First-principles data

r²SCAN run on Sr2Bi2O2Se3 [C2/m] finished: unit cell volume (18 atoms) = 446.1 Å³, volume per atom = 24.78 Å³
optB88-vdW run on Ru2CuAl3 [Cmmm] finished: unit cell volume = 161.0 Å³, number of atoms in the cell = 12
r²SCAN run on Mn15FeV4N20 [P4/m] finished: unit cell volume = 364.8 Å³, number of atoms in the cell = 40, volume per atom = 9.120 Å³
HSEsol run on Rb2ZnSb2Te5 [P21/m] finished: unit cell volume (20 atoms) = 704.6 Å³
r2SCAN+D3(BJ) run on LuHBrI [P3m1] finished: unit cell volume (Z = 4) = 371.4 Å³
MACE-MPA-0 (machine-learned potential) run on SiO2 [P6_322] finished: unit cell volume = 195.2 Å³, number of atoms in the cell = 12
LDA run on K2TaNbO6 [Fm-3m] finished: unit cell volume = 491.3 Å³, number of formula units Z = 4
PBE run on SrTiO3 [Amm2] finished: unit cell volume (10 atoms) = 122.7 Å³, volume per atom = 12.27 Å³
PBE run on Cd2Bi [P6_3/mmc] finished: unit cell volume (6 atoms) = 162.6 Å³
LDA run on Cu3Au-type La3In finished: unit cell volume = 122.1 Å³, number of atoms in the cell = 4
PBE run on PbSn2Se3 [P-3m1] finished: unit cell volume (Z = 1) = 171.1 Å³, volume per atom = 28.51 Å³
r²SCAN run on Sr5P2O2 [Ima2] finished: unit cell volume = 935.6 Å³, number of formula units Z = 4, volume per atom = 25.99 Å³
r²SCAN run on Cd2SnSe3S [Cc] finished: unit cell volume (Z = 4) = 805.9 Å³, volume per atom = 28.78 Å³
r2SCAN+D3(BJ) run on Bi4Sb2Se9 [Cm] finished: unit cell volume (Z = 2) = 851.3 Å³
SevenNet-0 (machine-learned potential) run on SrPd2GaSi [P4/nmm] finished: unit cell volume = 195.3 Å³, number of formula units Z = 2
CHGNet 0.3.0 (machine-learned potential) run on chalcopyrite CuInS2 finished: unit cell volume (Z = 4) = 347.3 Å³, volume per atom = 21.71 Å³